When Al2 S1 Se2 (space group Imm2, #44) is calculated with r2SCAN meta-GGA (remark: doubtful: two programs disagree under PBEsol), the cell volume (10 atoms) is 243.2 Å³.
When ordered InTe₀.₅S₀.₅ (space group Pmn2₁, #31) is calculated with DFT (PBEsol), the cell volume (8 atoms) is 216.7 Å³.
When As1 C2 Ga1 Ta4 (space group P-6m2, #187) is calculated with HSE06 hybrid DFT, the unit cell volume (Z = 1) is 113.0 Å³.
We ran r²SCAN+U on O1 V1 (space group P3m1, #156) and found that its unit-cell volume is 183.2 Å³ and its number of formula units Z is 9.
We ran r²SCAN+rVV10 on Cl4 I2 K2 Te1 (space group C2/m, #12) and found that its volume of the conventional unit cell is 596.5 Å³, its number of atoms in the cell is 18 and its volume per atom is 33.14 Å³.
We ran r2SCAN meta-GGA on Ge1 S2 Se1 (space group R-3, #148) and found that its volume of the unit cell (hexagonal axes) is 2116 Å³ and its number of formula units Z is 18.
We ran DFT (PBEsol) on Sc4Rh2AuCu (space group R-3m) and found that its unit-cell volume (hexagonal axes) is 407.3 Å³ and its number of formula units Z is 3.
When Sb2 Zn1 (space group P4₃2₁2, #96) is calculated with r2SCAN meta-GGA, the volume of the conventional unit cell (24 atoms) is 748.1 Å³.